Q: What does GGA-PBEsol give for monoclinic GaGeTe3 in P21/m?
A: The avg. NN distance at the Ga site (4 neighbors) is 2.661 Å.